Formula & Symmetry & Functional & Remark & Result \\
\hline
orthorhombic Y$_2$CoC$_4$ & Ibam & DFT-r2SCAN & - & mean combined spin moment of each Co atom and the polarization it induces 0.78 Bohr magnetons \\
monoclinic La$_2$NiAlO$_6$ & C2/m & r²SCAN+U & - & mean combined spin moment of each Ni atom and the polarization it induces 1 Bohr magnetons \\
Tl2VSe2F & P21/m & DFT-r2SCAN & - & mean combined spin moment of each V atom and the polarization it induces 2 Bohr magnetons \\
tetragonal Tl$_2$MoCl$_6$ & I4/mmm & r²SCAN+U+rVV10 & - & mean combined spin moment of each Mo atom and the polarization it induces 2 Bohr magnetons \\
monoclinic FeRh$_2$Se$_4$ & C2/m & DFT-r2SCAN & - & mean combined spin moment of each Fe atom and the polarization it induces 3.8 Bohr magnetons \\
cubic NbCoRhZn & F$\bar{4}$3m & DFT-r2SCAN & - & mean combined spin moment of each Co atom and the polarization it induces 1.29 Bohr magnetons \\
trigonal Mo$_3$SeCl$_7$ & P3m1 & r²SCAN+U+rVV10 & - & mean combined spin moment of each Mo atom and the polarization it induces 3 Bohr magnetons \\
monoclinic PdTcI$_6$ & C2/m & r²SCAN+rVV10 & - & mean combined spin moment of each Tc atom and the polarization it induces 3 Bohr magnetons \\
tetragonal TiFeGe$_2$ & P4/nmm & DFT-r2SCAN & - & mean combined spin moment of each Fe atom and the polarization it induces 2.78 Bohr magnetons \\
Mg2FeTaO6 & P21/m & DFT-r2SCAN & - & mean combined spin moment of each Fe atom and the polarization it induces 4.88 Bohr magnetons \\
monoclinic Mn(CO$_3$)(SO$_4$) & P2$_1$/m & r²SCAN+U+rVV10 & - & mean combined spin moment of each Mn atom and the polarization it induces 3 Bohr magnetons \\
CaVO3 & C2/c & r²SCAN+U & - & mean combined spin moment of each V atom and the polarization it induces 1 Bohr magnetons \\
ZnNiAl4O8 & R3m & r²SCAN+U & - & mean combined spin moment of each Ni atom and the polarization it induces 2 Bohr magnetons \\
monoclinic CuZn$_2$WO$_6$ & P2$_1$/c & r²SCAN+U & - & mean combined spin moment of each Cu atom and the polarization it induces 1 Bohr magnetons \\
cubic ordered W$_{0.5}$Mo$_{0.5}$Mn$_2$ & F$\bar{4}$3m & DFT-r2SCAN & The state that began with all its spins parallel has moments of quite other sizes, and lies 139 meV per spin above this order in r2SCAN, which is far less than in the model. So its spins don't follow the model, and none of these values can be relied on & mean combined spin moment of each Mn atom and the polarization it induces 2.73 Bohr magnetons \\
monoclinic MgVSiO$_5$ & Cc & r²SCAN+U & - & mean combined spin moment of each V atom and the polarization it induces 1 Bohr magnetons \\
tetragonal RbFeF$_4$ & P4/mbm & r²SCAN+U & - & mean combined spin moment of each Fe atom and the polarization it induces 5 Bohr magnetons \\
trigonal InGeIrO$_6$ & P$\bar{3}$1c & DFT-r2SCAN & - & mean combined spin moment of each Ir atom and the polarization it induces 2 Bohr magnetons \\
monoclinic CsTlMnCl$_4$ & P2$_1$/m & r²SCAN+U+rVV10 & - & mean combined spin moment of each Mn atom and the polarization it induces 5 Bohr magnetons \\
CrMnFeAl & R3m & DFT-r2SCAN & - & mean combined spin moment of each Cr atom and the polarization it induces 2.06 Bohr magnetons; mean combined spin moment of each Mn atom and the polarization it induces 3.02 Bohr magnetons; mean combined spin moment of each Fe atom and the polarization it induces 2.34 Bohr magnetons \\
EuPS3 & P21/c & r²SCAN+U & - & mean combined spin moment of each Eu atom and the polarization it induces 6.98 Bohr magnetons \\
monoclinic BaCoTeO$_5$ & C2/c & r²SCAN+U & - & mean combined spin moment of each Co atom and the polarization it induces 3 Bohr magnetons \\
trigonal AgBiCoF$_6$ & P$\bar{3}$1c & r²SCAN+U & - & mean combined spin moment of each Co atom and the polarization it induces 3 Bohr magnetons \\
rhombohedral Sr$_3$LaMn$_2$Ti$_2$O$_{12}$ & R$\bar{3}$m & r²SCAN+U & - & mean combined spin moment of each Mn atom and the polarization it induces 3.5 Bohr magnetons \\